Within r2SCAN with HSE06 band edges, fluorine at the oxygen position in double perovskite Sr2ScSbO6 [P2_1/c, #14] (site 4e at 0.2 0.01 0.26, in the growth that favours it most) is found to have a defect formation energy at the valence band maximum (q = +1) of -2.12 eV, a defect formation energy at the valence band maximum (q = 0) of 2.39 eV and a defect formation energy at the valence band maximum (q = -1) of 6.34 eV.
In4NSb3 [P3m1, #156] was studied in r²SCAN, where its mean atomic volume equals 30.0 A^3/atom.
Within r²SCAN, TiVB4 [Immm, #71] is found to have an avg. Bader vol. (Ti) of 8.0 Å3, an avg. Bader vol. (V) of 8.3 Å3 and an avg. Bader vol. (B) of 8.1 Å3.
Within r²SCAN, a self-trapped electron in RbAlSiO4 [Pna21] (remark: no self-trapped carrier was found) is found to have an energy gain upon self-trapping of 0.00 eV.